First-principles data

crystal & symmetry & functional & result \\
\hline
CuAuSn2Sb2 & No. 115 & r²SCAN & unit cell volume (6 atoms) 147.8 Å³ \\
Au2ZnGa3 & P42/mcm & r²SCAN+SOC & unit cell volume (12 atoms) 221.7 Å³; volume per atom 18.47 Å³ \\
Pb3ZnS3Te & No. 6 & HISS & unit cell volume 256.6 Å³; number of atoms in the cell 8; volume per atom 32.07 Å³ \\
Li2Mn(CO3)F2 & Pbam & r²SCAN & unit cell volume (Z = 4) 352.8 Å³; volume per atom 9.800 Å³ \\
anosovite-type Ta3N5 & - & AM05 & unit cell volume 405.1 Å³; number of atoms in the cell 32 \\
TaNbPt2Au8 & No. 12 & GGA-PBEsol & unit cell volume 399.8 Å³; number of formula units Z 2 \\
CaCd2TeO6 & No. 146 & HSE06 & unit cell volume (hexagonal axes, Z = 3) 395.8 Å³; volume per atom 13.19 Å³ \\
Hf3TiN4 & Cmmm & r²SCAN & unit cell volume (16 atoms) 178.2 Å³; volume per atom 11.14 Å³ \\